Computed values

Crystal  Space group  System  Theory  Result  lab value
K3PoS2  P-62m, no. 189  -  r²SCAN+rVV10  spontaneous magnetization 0.006 T; spin polarisation P(EF) -63 %  -
CsTaVS5  P-1, no. 2  -  r²SCAN+rVV10  hull distance 50 meV atom⁻¹; cohesive energy (E_coh) 4.89 eV/atom; ρ 4.25 g/cm3; ΔEf with SOC -1.206 eV/atom  -
tetragonal pentamolybdenum trisilicide  I4/mcm, no. 140  -  SCAN  lattice constant a 9.609 Å; lattice parameter c 4.891 Å  a = 9.62, c = 4.9 Å (W5Si3 type)
PZT 50/50  P4mm, no. 99  Tl-for-Pb substitution (Tl_Pb), optimal growth conditions for forming the defect  r²SCAN with HSE06 band edges  formation energy for EF in the middle of the band gap 0.06 eV  -
Ba2LaBiO6  C2/m  holes  HSE06 + SOC  S at carrier concentration 1e+18 cm⁻³ and T = 900 K 814 μV K⁻¹; S at carrier concentration 1e+19 cm⁻³ and T = 900 K 616 μV K⁻¹; S at carrier concentration 1e+20 cm⁻³ and T = 900 K 418 μV K⁻¹; S at carrier concentration 1e+21 cm⁻³ and T = 900 K 224 μV K⁻¹  -
ytterbium hexaboride  Pm-3m, no. 221  -  r²SCAN+rVV10  speed of sound for longitudinal waves 7.03 km/s; transverse sound velocity 3.96 km/s; T_Debye 560 K  Debye temperature = 265 K
PbSm2ZrO7  P2/c, no. 13  -  r²SCAN  cell volume per atom 14.0 Å^3/atom  -
SrCa4Ir  Immm, no. 71  -  r²SCAN  Fermi-level DOS projected onto Sr 4d orbitals (per eV per Sr atom) 1.11; Fermi-level DOS projected onto Ca 3d orbitals (per eV per Ca atom) 0.45; Fermi-level DOS projected onto Ir 5d orbitals (per eV per Ir atom) 0.30  -